Calculated properties

When pretulite (scandium phosphate) is calculated with diffusion Monte Carlo on cohesion (with LDA's fixed nodes), the cohesive energy E_coh from diffusion quantum Monte Carlo is 6.31 eV atom⁻¹.
We ran diffusion Monte Carlo on cohesion (with LDA's fixed nodes) on palmierite-type barium orthophosphate and found that its cohesive energy E_coh from diffusion quantum Monte Carlo is 5.80 eV atom⁻¹.
When AlB₃C₃ (space group Pnma, No. 62) is calculated with diffusion Monte Carlo on cohesion (with LDA's fixed nodes), the cohesive energy E_coh from diffusion quantum Monte Carlo is 6.42 eV atom⁻¹.
We ran diffusion Monte Carlo on cohesion (with LDA's fixed nodes) on K2NaAlP2 (space group Ibam) and found that its cohesive energy E_coh from diffusion quantum Monte Carlo is 2.90 eV atom⁻¹.